DFT results

1. Ba2Pd2Zn15 (R-3m): r²SCAN calculated E_g 0.0 eV
2. Cs4La3PaSe8 (R-3m): r2SCAN+rVV10 main component V_zz of the EFG tensor at La 4.90 ×10²¹ V/m², La quadrupolar asymmetry parameter η_Q 0.10, La quadrupolar coupling magnitude 24.4 MHz, highest La NQR frequency 5.23 MHz
3. BaAg₂SiSeS₃ (P1, no. 1): r²SCAN C44 18.5 GPa, C55 17.3 GPa, C66 20.0 GPa, C14 -5.5 GPa, C15 7.7 GPa, C16 -7.7 GPa
4. Co₉H₅ (I4/mmm, no. 139): r²SCAN density 8.46 g/cm³, formation energy ΔE_cp relative to the most competing phases 104 meV per atom, crystal binding energy relative to isolated atoms 3.77 eV per atom, D(E_F) 0.57 per eV per atom
5. AgCoPO₄ (P-1, no. 2): r2SCAN+U K_0 92 GPa
6. FeRu₄Ir₃ (Pmn2₁, no. 31): r²SCAN total DOS at the Fermi energy calculated with SOC 0.78 per eV per atom, cohesive energy E_c including the spin-orbit interaction 6.08 eV per atom
7. BaAc3Co3NiC8 (P41), temperature: 300: r2SCAN+rVV10 Γ_4ph/Γ_total of heat-carrying phonons at 300 K (r2SCAN, BTE) 4.8 %, cutoff MFP giving half of the total lattice thermal conductivity at 300 K by the BTE with the r2SCAN meta-GGA 57.2 nm
8. AgPb₂Ni₂V₃O₁₂ (I4₁/acd, no. 142): r2SCAN+U volume 13 Å³ per atom
9. ScZn₃AlO₆ (R3m, no. 160): AM05 hole effective mass m_h* harmonically averaged over directions 1.085 m_0
10. ordered Hf₁.₅Zr₀.₅CS (P3m1, no. 156): r²SCAN (remark: metallic, and in good metals electrons carry most of the heat) carrier thermal conductivity at 300 K according to the Wiedemann–Franz law 48 W/m-K, B/G 1.40, longitudinal wave velocity 5.98 km/s, v_t 3.62 km/s, Debye sound velocity v_D 4.00 km/s, characteristic Debye temperature Θ 482 K, κ_min 1.2 W/m-K
11. Ba3Ga4O9 (P-1): the Bethe-Salpeter equation (on r2SCAN's bands) E_b^BSE (lowest singlet exciton) 0.517 eV, energy of the lowest singlet exciton relative to the lowest triplet 58.1 meV, lowest bright exciton oscillator strength for optimally polarised light 0.7 per nm³, total oscillator strength per unit volume of the lowest-energy bright exciton 0.243 per nm³, energy of the first non-dark singlet exciton relative to the lowest singlet 114 meV, energy offset ΔE of the lowest optically bright exciton from the lowest singlet state 114 meV
12. P-43m Cu3NbSe4(100) on Cmc21 Cs2Se3(010): r2SCAN+rVV10 shortest interatomic distance across the interface 2.29 Å
13. Sc₆Ni₅Ir (Cmmm, no. 65): r²SCAN Sc–Ni nearest-neighbor distance 2.72 Å, Sc–Ir nearest-neighbor distance 2.75 Å
14. HfScPdAu₃ (Imm2, no. 44): HSE volume 18 Å³ per atom
15. CaLa2Al9 (R-3m): r²SCAN volume 21 Å³ per atom
16. anatase TiO₂, fluorine–yttrium defect pair (F_O–Y_Ti): r²SCAN pairing energy (F_O⁺¹ + Y_Ti⁰ -> (F_O–Y_Ti)⁺¹, positive if bound) 0.39 eV, pairing energy (F_O⁺¹ + Y_Ti⁻¹ -> (F_O–Y_Ti)⁰, positive if bound) 0.48 eV